Q: What does r2SCAN+rVV10 give for AgP3O8 (#2)?
A: The hole self-trapping energy is 1.05 eV and the depth of the self-trapped hole's level is 2.18 eV.

Task: estimate the r²SCAN result for HfGeO4 (#141).
Answer: hole self-trapping energy 0.55 eV and depth of the self-trapped hole's level 1.69 eV